crystal; space group; case; method; computed band gap [eV]; experiment
Ga₂In₃As₄Sb; No. 160; biaxially strained by -1% in the (0001) plane; DFT (PBEsol); 0.00; -
2H-molybdenum(IV) selenide; -; based on the r²SCAN-rVV10 crystal structure; an optimally tuned hybrid with spin-orbit coupling; 1.19; band gap 1.1 eV (2H, indirect)
AlRh₃Ca₂Si₄; No. 115; -; HSE06 hybrid DFT; 0.00; -
SnZnAg₂; No. 123; -; HSE06 hybrid DFT; 0.00; -
Bi₂Pt₇PdAs₂; No. 139; -; HSE06 hybrid DFT; 0.00; -
Bi; Cmce; -; r2SCAN+rVV10; 0.00; Bi (phase not stated): band gap 0.8 eV (monolayer, planar honeycomb bonded to SiC(0001), topologically nontrivial gap)
SrSnP₂O₈; No. 15; -; r2SCAN meta-GGA; 4.68; SrSnP2O8 (phase not stated): optical gap 3.76 eV (UV absorption edge, UV-Vis absorption)
AlIrMo; No. 74; -; GAM; 0.00; -
AlLaTe₂; No. 6; -; HSE06 hybrid DFT; 0.66; -
InLu₇O₁₂; No. 6; at the lattice parameters of Sc₇InO₁₂; AK13; 3.70; -
RhNb₈; No. 139; -; HSE06 hybrid DFT; 0.00; -
TaIrBa₂O₆; No. 225; -; HSE06 hybrid DFT; 3.26; -
Na₂Se₂O₇; No. 2; -; GW (G₀W₀@r2SCAN); 7.00; -
ZnPbS₂; No. 123; -; N12-SX; 0.00; -
IrAgSrF₆; No. 163; -; r2SCAN meta-GGA; 2.32; -
(100) Ag₂BaSiSe₂Te₂ surface; No. 5; 3.7 Å slab; TASK; 3.02; -
Cs₂SiS₃; No. 12; uniaxial ε_[010] = -2.25%, ε⊥ = 0; HSE06 hybrid DFT; 4.02; -
CuCeBaSeS₂; No. 63; -; HSE06 hybrid DFT; 2.18; -
C₃₀H₄₀S₂; No. 2; -; HSE06 hybrid DFT; 3.47; -
C₁₉H₁₁Br₂NO; No. 2; -; HSE06 hybrid DFT; 3.46; -
B2 PtSc; -; -; HSE06 hybrid DFT; 0.00; band gap 0 eV (CsCl type, a metal, no gap)
AuCa₂O₂Cl; No. 166; -; HSE06 hybrid DFT; 4.03; -
GaZnTiAl; No. 47; -; HSE06 hybrid DFT; 0.00; -
Zn₃HgPb₃S₇; No. 160; at the lattice parameters of Cd₃HgZn₃S₇; DFT (PBEsol); 0.58; -